[DFT-r2SCAN] rhombohedral IGZO (InGaZnO4) (#160), (11-20) surface, 5.0 Å film: mean distance to the nearest neighbour = 1.937 Å, distance between the film's outermost nuclei = 3.533 Å, shortest distance between two atoms = 1.841 Å
[DFT-PBEsol] orthorhombic Fe3Al2(010) slab (#43), 9.2 Å film: mean distance to the nearest neighbour = 2.381 Å, distance between the film's outermost nuclei = 7.724 Å, shortest distance between two atoms = 2.246 Å
[DFT-PBEsol] orthorhombic Fe2NiB (#62), +1.5% shear strain between [001] and [100]: mean distance to the nearest neighbour = 2.035 Å, shortest distance from B to its first shell of neighbours = 2.003 Å, longest distance from B to its first shell of neighbours = 2.225 Å
[DFT-PBEsol] hexagonal TiAg3 (#194), +2% biaxial strain in the (0001) plane, other dimensions held: mean distance to the nearest neighbour = 2.859 Å, shortest distance from Ag to its first shell of neighbours = 2.859 Å, longest distance from Ag to its first shell of neighbours = 2.965 Å